Simulation summary

## TaP (I41md)
r2SCAN results
tantalum phonon band centre: 156 1/cm
phosphorus phonon band centre: 359 1/cm

## TlGdSe₂ (R3̄m, No. 166)
r²SCAN+rVV10 results
thallium phonon band centre: 44 1/cm
gadolinium phonon band centre: 103 1/cm
selenium phonon band centre: 126 1/cm

## SrCa3IrO6 (C2)
r2SCAN results
centroid of the phonon DOS: 297 1/cm
Debye temperature from the mean phonon frequency: 571 K
widest phononic band gap: 0 1/cm
zero-point energy: 55.3 meV atom⁻¹
specific heat at constant volume at 298 K: 0.457 J/g·K

## β-NaFeO2-type magnesium tin nitride
r2SCAN results
magnesium phonon band centre: 325 1/cm
tin phonon band centre: 188 1/cm
nitrogen phonon band centre: 527 1/cm

## CdAu2F8 (P4/mcc)
r2SCAN results
cadmium phonon band centre: 129 1/cm
gold phonon band centre: 147 1/cm
fluorine phonon band centre: 315 1/cm

## LiY₂Ti₂O₅S₂ (Immm, No. 71)
r2SCAN results
lithium phonon band centre: 361 1/cm
yttrium phonon band centre: 152 1/cm
titanium phonon band centre: 308 1/cm
oxygen phonon band centre: 399 1/cm
sulfur phonon band centre: 238 1/cm

## LiMgAlF6 (P321)
r2SCAN results
lithium phonon band centre: 362 1/cm
magnesium phonon band centre: 333 1/cm
aluminum phonon band centre: 468 1/cm
fluorine phonon band centre: 338 1/cm

## BaLaCuS₃ (Pnma, No. 62)
r²SCAN+rVV10 results
barium phonon band centre: 90 1/cm
lanthanum phonon band centre: 116 1/cm
copper phonon band centre: 111 1/cm
sulfur phonon band centre: 223 1/cm

## Ag₆GeO₄(SeO₄) (I4₁/amd, No. 141)
r2SCAN results
centroid of the phonon DOS: 286 1/cm
Debye temperature from the mean phonon frequency: 549 K
widest phononic band gap: 236 1/cm
zero-point energy: 53.2 meV atom⁻¹
specific heat at constant volume at 298 K: 0.352 J/g·K

## Zr2TiAl (Fm-3m)
r2SCAN results
zirconium phonon band centre: 142 1/cm
titanium phonon band centre: 161 1/cm
aluminum phonon band centre: 243 1/cm